According to r²SCAN+U, MgCo2V2O8 in Pm has a me* of 4.00 m_0.

At the r²SCAN+rVV10 level, Rb₄Ga₂S₅ in P-1 shows a me* of 0.36 m_0.

According to r2SCAN, Sr₂H₃Br in P-3m1 has a me* of 0.54 m_0.

According to PBEsol, Na₂Cd₂F₄BrCl in I4mm has a me* of 0.39 m_0.

At the r2SCAN level, Ca3C3Se in P1 shows a me* of 0.70 m_0.

At the r2SCAN level, ThZnAsN in R-3m shows a me* of 0.50 m_0.

According to r2SCAN, Ca6ZrO8 in Fm-3m has a me* of 0.73 m_0.

At the r²SCAN+rVV10 level, PbFCl-type CaIF shows a me* of 1.20 m_0.

At the N12 level, Ba₂Sr₃Nb₄O₁₅ in P3m1 shows a me* of 0.87 m_0.

At the r²SCAN+U+rVV10 level, SnV₂Cl₆ in C2/m shows a me* of 2.30 m_0.

According to r²SCAN+rVV10, C4H13Na5O16P2 in C2/c has a me* of 3.60 m_0.

At the r2SCAN level, SrCaMgAsSb in Cmc2₁ shows a me* of 0.32 m_0.

At the r2SCAN level, CsNaV₂O₆ in C2/c shows a me* of 4.20 m_0.

According to r²SCAN+rVV10, C₁₆H₁₈ in C2/c has a me* of 2.30 m_0.

According to HSE06, Zn2GeSiAs4 in I-42m has a me* of 0.16 m_0.

At the r2SCAN level, AgAlCr₄S₈ in F-43m shows a me* of 0.91 m_0.

At the r²SCAN+U level, CoGe(BO₃)₂ in R-3 shows a me* of 28.00 m_0.

At the r2SCAN level, BaCd₂F₆ in P-31m shows a me* of 0.58 m_0.

According to r2SCAN, ZnSnP₄O₁₂ in C2/c has a me* of 1.80 m_0.

According to PBEsol, SnPtS4 in P2/c has a me* of 0.45 m_0.

According to r2SCAN, ZrTiGe₂O₈ in I-4 (remark: doubtful) has a me* of 7.80 m_0.

At the r²SCAN+rVV10 level, SnTe₂S₆ in C2/m shows a me* of 0.31 m_0.

At the r²SCAN+U+rVV10 level, Mn2PdCl8 in C2/m shows a me* of 16.00 m_0.

According to r2SCAN, Sr₃SiO₅ in I4/mcm has a me* of 0.47 m_0.

According to r²SCAN+U, Ra₃MnSn₂O₉ in P-3m1 has a me* of 0.57 m_0.

According to optB88-vdW, AsSBr in P-1 has a me* of 0.35 m_0.

At the rVV10 level, AsN₂F₅ in Immm shows a me* of 1.44 m_0.

According to r²SCAN+U, Co₂ScSnO₆ in R3 has a me* of 2.80 m_0.

According to HLE17, In3Y4BN8 in P3m1 (at 2.5 GPa) has a me* of 0.12 m_0.

According to r2SCAN, NaLaTiO4 in P4/nmm has a me* of 0.93 m_0.

At the r2SCAN level, Na₂PbNpS₄ in P2/m shows a me* of 12.00 m_0.

According to HSE06, SrY₂O₄ in Fd-3m has a me* of 0.45 m_0.